DFT results

Task: estimate the DFT (r2SCAN) result for Ni2ZrSi (Cmcm, No. 63).
Answer: resistivity–mean free path product along the worst axis 20.4 ×10⁻¹⁶ Ω m²

Task: estimate the r2SCAN+U result for RbCoCr2O8 (P-1, No. 2).
Answer: ⟨q_Bader⟩(Rb) 0.92 e, ⟨q_Bader⟩(Co) 1.64 e, ⟨q_Bader⟩(Cr) 2.20 e and ⟨q_Bader⟩(O) -0.87 e